1. La2IrZn2 [C2/m, monoclinic]: DFT (r2SCAN) imaginary part of the interband dielectric function at 0.5 eV 71, imaginary part of the interband dielectric function at 0.75 eV 48, imaginary part of the interband dielectric function at 1 eV 38, imaginary part of the interband dielectric function at 1.25 eV 31, imaginary part of the interband dielectric function at 1.5 eV 26, imaginary part of the interband dielectric function at 2 eV 14